{"compound": "Ta2Se5", "space_group": "Cmmm, orthorhombic", "method": "SevenNet-l3i5 (machine-learned potential)", "unit cell volume [Å³]": 403.1, "number of atoms in the cell": 14}
{"compound": "Fe2Co3Pt3", "space_group": "Fmmm, orthorhombic", "method": "EAM (force field)", "conventional cell volume (32 atoms) [Å³]": 395.3, "volume per atom [Å³]": 12.35}
{"compound": "Nb3Ru2Mo2", "space_group": "R-3m, rhombohedral", "method": "HSE06 hybrid DFT", "unit cell volume (hexagonal axes, Z = 3) [Å³]": 329.2, "volume per atom [Å³]": 15.68}
{"compound": "VWTaC3", "space_group": "P3m1, trigonal", "method": "PET-OMAD-S (machine-learned potential)", "cell volume V (6 atoms) [Å³]": 60.05}
{"compound": "defect chalcopyrite CdIn2Te4", "space_group": "I-4", "method": "AM05", "cell volume V [Å³]": 497.4, "number of formula units Z": 2, "volume per atom [Å³]": 35.53}
{"compound": "Rb3Cd2Cl7", "space_group": "I4/mmm", "method": "r²SCAN+rVV10", "cell volume (Z = 2) [Å³]": 704.4}
{"compound": "Sc2V3Rh", "space_group": "R-3m, rhombohedral", "method": "DFT (PBEsol)", "unit cell volume (hexagonal axes, Z = 3) [Å³]": 286.0}
{"compound": "Nb2Fe", "space_group": "I4/mcm, tetragonal", "method": "DFT (PBEsol)", "unit-cell volume (Z = 4) [Å³]": 182.0}
{"compound": "UWC2", "space_group": "Pnma, orthorhombic", "method": "r²SCAN+rVV10", "volume of the conventional unit cell (16 atoms) [Å³]": 201.6, "volume per atom [Å³]": 12.60}
{"compound": "Lu3NbO7", "space_group": "Cmcm, orthorhombic", "method": "MACE-MPA-0 (machine-learned potential)", "conventional cell volume [Å³]": 559.8, "number of formula units Z": 4}
{"compound": "Ag2Zn2AlInSe6", "space_group": "P1, triclinic", "method": "r²SCAN+D3(BJ)-ATM", "volume of the conventional unit cell [Å³]": 297.0, "number of formula units Z": 1}
{"compound": "WZ indium phosphide", "method": "DFT (PBE)", "unit-cell volume (4 atoms) [Å³]": 105.9}
{"compound": "RbTlO", "space_group": "P4/nmm, tetragonal", "method": "DFT (PBEsol)", "volume of the unit cell [Å³]": 185.7, "number of formula units Z": 2}
{"compound": "C42H24N16O2", "space_group": "P-1", "method": "r²SCAN+rVV10", "remark": "doubtful: the cell isn't fully relaxed", "unit-cell volume [Å³]": 869.0, "number of formula units Z": 1}
{"compound": "Ba3W2Mo2O12", "space_group": "P-4m2", "method": "r²SCAN+U", "volume of the conventional unit cell [Å³]": 264.7, "number of atoms in the cell": 19}
{"compound": "CsCdI2Br", "space_group": "C2, monoclinic", "method": "MACE-MPA-0 (machine-learned potential)", "volume of the unit cell (20 atoms) [Å³]": 820.7, "volume per atom [Å³]": 41.03}
{"compound": "Hg2Cd2S3Te", "space_group": "Cm, monoclinic", "method": "SCAN", "cell volume [Å³]": 441.3, "number of formula units Z": 2}
{"compound": "Ac6PdI10", "space_group": "P-1", "method": "r²SCAN+rVV10", "unit-cell volume [Å³]": 777.1, "number of atoms in the cell": 17}
{"compound": "Sr3Si2O7", "space_group": "I4/mmm, tetragonal", "method": "DFT (PBE)", "conventional cell volume [Å³]": 272.9, "number of formula units Z": 2}
{"compound": "orthorhombic MnCoSi", "space_group": "Pnma", "method": "r2SCAN meta-GGA", "volume of the conventional unit cell (12 atoms) [Å³]": 144.1, "volume per atom [Å³]": 12.01}
{"compound": "FeRhAl2", "space_group": "I4/mmm, tetragonal", "method": "r2SCAN meta-GGA", "volume of the conventional unit cell [Å³]": 103.7, "number of formula units Z": 2}
{"compound": "Ca4Zn3HgAs4", "space_group": "P1, triclinic", "method": "HISS", "unit cell volume (12 atoms) [Å³]": 283.7}
{"compound": "Rh2NiSi", "space_group": "Fm-3m", "method": "r2SCAN meta-GGA", "volume of the unit cell (Z = 4) [Å³]": 198.9}
{"compound": "Ta5W3", "space_group": "Im-3m, cubic", "method": "EAM (force field)", "unit cell volume [Å³]": 272.8, "number of formula units Z": 2}